Computed values

r²SCAN predicts that Ni3Cu2Al [P-3m1, trigonal] (remark: the magnetic order is undecided) has a total magnetic moment of 0.56 μB per formula unit.

r²SCAN predicts that MgScZrN3 [P3112] has a total magnetic moment of 0.00 μB per formula unit.

GGA-PBE predicts that Cs2KYCl6 [Fm-3m] has a total magnetic moment of 0.00 μB per formula unit.

r2SCAN+rVV10 gives RbBiSnSe3 [R3m, rhombohedral] a total magnetic moment of 0.00 μB per formula unit.

r²SCAN gives KBa3Ag4O8 [I4/mmm] a total magnetic moment of 0.00 μB per formula unit.

r²SCAN predicts that Mg3Ag6In [P21/m] has a total magnetic moment of 0.00 μB per formula unit.

r2SCAN+U predicts that LuCuCo2O4 [P-3m1] has a total magnetic moment of 0.00 μB per formula unit.

r2SCAN+U+rVV10 gives Ca2Ti3O8 [C2/m, monoclinic] a total magnetic moment of 0.00 μB per formula unit.

r2SCAN+U gives TiTaO4 [Cmm2, orthorhombic] a total magnetic moment of 0.00 μB per formula unit.

vdW-DF gives FeCoNi [P2/m, monoclinic] (remark: another spin order may be lower) a total magnetic moment of 4.98 μB per formula unit.

r²SCAN predicts that La7B [P63/mmc, hexagonal] (remark: the magnetic order is undecided) has a total magnetic moment of 1.17 μB per formula unit.

r²SCAN predicts that LiEuOs4P4 [P4/mmm, tetragonal] has a total magnetic moment of 7.11 μB per formula unit.

GGA-PBEsol gives Fe2Pt3 [Fdd2, orthorhombic] a total magnetic moment of 7.08 μB per formula unit.

HSEsol predicts that CdZnSi2As4 [I-42m, tetragonal] has a total magnetic moment of 0.00 μB per formula unit.

r²SCAN gives ScTiPd2 [Fm-3m, cubic] a total magnetic moment of 0.00 μB per formula unit.

r2SCAN+U gives K5Co2Fe3O10 [P4, tetragonal] a total magnetic moment of 1.0 μB per formula unit.